V₃Se₅ (space group P1̄); r2SCAN+rVV10; net moment per formula unit: 5.00 μB
BaCaHf₇O₁₆ (space group R3); r2SCAN0; magnetic moment per formula unit: 0.00 μB
AgGa₄Al₄ (space group I4/mmm); revTPSS; total spin moment: 0.00 μB per formula unit
HoPtBi (space group F4̄3m); DFT-PBEsol (remark: not the ground state); total magnetic moment: 3.73 μB per formula unit
Hg₄Te₃S (space group P4̄m2); r2SCAN+rVV10; magnetic moment: 0.00 μB/formula unit
BaNd₂PdO₅ (space group P4/mbm); r2SCAN+rVV10 (remark: 4f moments left out); magnetic moment: 0.00 μB per formula unit
FeZn₂InN (space group P4/mmm); DFT-r2SCAN (remark: not the ground state; doubtful: the cell isn't fully relaxed); net magnetisation per formula unit: 3.15 Bohr magnetons
NbMnGa2 (space group P4/mmm); DFT-r2SCAN; total magnetic moment: 0.00 μB/formula unit
CoAl2Cu (space group P4/mmm); HISS (remark: other calculations of this phase find no net moment); net moment per formula unit: 1.05 μB
TiVBr₆ (space group P1); r2SCAN+U+rVV10 (remark: the magnetic order is undecided); net magnetisation per formula unit: 3.00 Bohr magnetons
NiV₃O₆ (space group R3̄); DFT-r2SCAN; magnetic moment: 3.0 μB/formula unit
Zn₈Bi₃Sb₁₃ (space group P1); r2SCAN+rVV10; magnetic moment per formula unit: 0.00 μB
LaPtInSn₂ (space group P4/nmm); DFT-PBEsol; magnetic moment per formula unit: 0.00 μB
In2Se2S (space group P3m1); r2SCAN+rVV10; magnetic moment per formula unit: 0.00 μB
Tb₄AgGa₁₂ (space group Im3̄m); DFT-r2SCAN (remark: 4f moments left out); total spin moment per formula unit: 0.00 μB
Rb₄VS₄ (space group P4̄3m); DFT-PBE (remark: another spin order may be lower); magnetic moment per formula unit: 1.00 μB
Pt4Au7Cd (space group P3m1); DFT-r2SCAN; total magnetic moment: 0.00 μB/formula unit
Cu₅Co₁₃O₂₄ (space group I4̄m2); r2SCAN+U; net magnetic moment: 0.00 μB per formula unit
WMn₂Al₂Si₄ (space group I4/mmm); DFT-r2SCAN; net magnetisation per formula unit: 0.00 Bohr magnetons
Cd₃BeSe₄ (space group I4̄2m); DFT-HSE06; total magnetic moment: 0.00 μB per formula unit
Ga₂Al₄O₉ (space group P3̄c1); DFT-r2SCAN; total magnetic moment: 0.00 μB per formula unit
HfTa3C4 (space group R-3m); DFT-r2SCAN; magnetic moment: 0.00 μB/formula unit
U₂W₂C₃ (space group C2/m); DFT-r2SCAN; magnetic moment: 0.00 μB per formula unit
chromium(III) telluride (space group R3̄); revPBE; net magnetic moment: 6.07 μB/formula unit
LuAlCl₆ (space group C2); r2SCAN+rVV10; total magnetic moment: 0.00 μB/formula unit
Ba₈Sr₈Ca₈Mo₇TeO₄₈ (space group F4̄3m); DFT-r2SCAN; net magnetisation per formula unit: 0.00 Bohr magnetons
RaAg₂SnS₄ (space group Ama2); DFT-r2SCAN; net moment: 0.00 μB/formula unit
KCuHfTe₃ (space group Cmcm); r2SCAN+rVV10; magnetic moment: 0.00 μB per formula unit
WCoB (space group P6̄2m); r2SCAN+rVV10; magnetic moment: 0.00 μB per formula unit
InAl₃N₄ (space group P4̄3m); DFT-r2SCAN; magnetic moment: 0.00 μB/formula unit
LuAu₂Zn (space group Fm3̄m); DFT-r2SCAN; total spin moment: 0.00 μB per formula unit
CrWN₂ (space group R3m); HISS (remark: not the ground state); total spin moment: 3.49 μB per formula unit